[r2SCAN] RbKCa2Sb2 in P4mm, #99: unit-cell volume = 241.9 Å³, number of formula units Z = 1
[PBEsol] tantalum digermanide in P6_222, #180: conventional cell volume = 142.3 Å³, number of formula units Z = 3, volume per atom = 15.81 Å³
[r2SCAN] CuPH2Se4 in P1, #1: volume of the unit cell = 168.2 Å³, number of formula units Z = 1
[PBEsol] Mg7Zr2S11 in C2/m, #12: cell volume V (Z = 2) = 765.2 Å³
[PBE] HfO2 in P42/nmc: unit cell volume = 68.14 Å³, number of formula units Z = 2
[r2SCAN] calcium tungstate in P2/c, #13: volume of the conventional unit cell (Z = 2) = 152.6 Å³, volume per atom = 12.72 Å³
[PET-OMat-S (machine-learned potential)] Heusler LiAg2Sn in Fm-3m, #225: cell volume (Z = 4) = 300.1 Å³
[LDA] CdHgSSe in P3m1: conventional cell volume = 104.6 Å³, number of atoms in the cell = 4
[HSE06] AgSbTe in Pnma, #62: unit cell volume = 403.0 Å³, number of formula units Z = 4
[r2SCAN] KInTe2 in I4/mcm, #140: cell volume (Z = 4) = 563.3 Å³
[r2SCAN] Ni5AuZn6 in Cmmm: unit cell volume (Z = 2) = 294.0 Å³
[r2SCAN] Sr2Pd3AuGe4 in C222, #21: unit-cell volume = 405.1 Å³, number of formula units Z = 2